Computed values

## Ca(NH2)2 [P21/c], electrons
r2SCAN with spin–orbit coupling results
(PF/τ)_max (300 K): 2.8 ×10¹⁰ W/(m K² s)
(PF/τ)_max (600 K): 7.8 ×10¹⁰ W/(m K² s)
(PF/τ)_max (900 K): 14 ×10¹⁰ W/(m K² s)